## tetragonal MoRuTeTi (P4/nmm, No. 129)
r²SCAN results
theoretical VBM–CBM gap: 0.00 eV

## tetragonal PtRh₄Sc₅ (P4/mmm, No. 123)
r²SCAN results
λ_dip (reflectance): 430 nm
reflectivity at the dip wavelength: 27 %